Calculated properties

Calculations on electrons as charge carriers in pyrostilpnite (Ag3SbS3) with r2SCAN + spin-orbit coupling yield a 300 K Seebeck coefficient when doped to 1e+18 carriers per cubic centimeter of -538 uV/K, a 300 K Seebeck coefficient when doped to 1e+19 carriers per cubic centimeter of -346 uV/K, a 300 K Seebeck coefficient when doped to 1e+20 carriers per cubic centimeter of -183 uV/K and a 300 K Seebeck coefficient when doped to 1e+21 carriers per cubic centimeter of -66 uV/K.
Calculations on holes in Ca3In2As4 (space group Pnnm) with r2SCAN + spin-orbit coupling (remark: The undoped crystal's own electrons and holes change the coefficient by 10 μV/K or more up to 10¹⁸ per cm³ at 900 K, and the second set's often at heavier doping and lower temperature too. Those values hang on the gap, and on giving electrons and holes the same relaxation time. r2SCAN usually makes a gap too narrow. HSE06 gives these bands a gap of 0.82 eV) yield a 300 K Seebeck coefficient when doped to 1e+18 carriers per cubic centimeter of 337 uV/K, a 300 K Seebeck coefficient when doped to 1e+19 carriers per cubic centimeter of 163 uV/K, a 300 K Seebeck coefficient when doped to 1e+20 carriers per cubic centimeter of 65 uV/K and a 300 K Seebeck coefficient when doped to 1e+21 carriers per cubic centimeter of 33 uV/K.
Calculations on holes in the valence band of vacancy-ordered double perovskite Cs2TeBr6 (space group Fm-3m) with HSE06 + spin-orbit coupling yield a 300 K Seebeck coefficient when doped to 1e+18 carriers per cubic centimeter of 696 uV/K, a 300 K Seebeck coefficient when doped to 1e+19 carriers per cubic centimeter of 498 uV/K, a 300 K Seebeck coefficient when doped to 1e+20 carriers per cubic centimeter of 299 uV/K and a 300 K Seebeck coefficient when doped to 1e+21 carriers per cubic centimeter of 95 uV/K.
With r2SCAN + spin-orbit coupling, we obtain for electrons as charge carriers in Ga2Te5 (space group Cmc21) (remark: The undoped crystal's own electrons and holes change the coefficient by 10 μV/K or more up to 10¹⁹ per cm³ at 900 K, and the second set's often at heavier doping and lower temperature too. Those values hang on the gap, and on giving electrons and holes the same relaxation time. r2SCAN usually makes a gap too narrow) a 300 K Seebeck coefficient when doped to 1e+18 carriers per cubic centimeter of -544 uV/K, a 300 K Seebeck coefficient when doped to 1e+19 carriers per cubic centimeter of -348 uV/K, a 300 K Seebeck coefficient when doped to 1e+20 carriers per cubic centimeter of -163 uV/K and a 300 K Seebeck coefficient when doped to 1e+21 carriers per cubic centimeter of -17 uV/K.